{"formula": "tetragonal CaMgGe (calcium magnesium germanide)", "sg": "P4/nmm, tetragonal", "case": "gap: HSE06, wavelength: 1064, thickness: 500", "xc": "r2SCAN with independent particles and HSE06's gap", "ε_∞ (IPA)": 15.27}